Simulation summary

r2SCAN+rVV10 predicts that Cu1 S6 Ta2 [C2/m, No. 12] has a ρ_calc of 5.87 g/cc. HSE06+D3 predicts that Be3 Sb2 [Ia-3, No. 206] (nonmagnetic calculation) has a calculated band gap of 0.20 eV.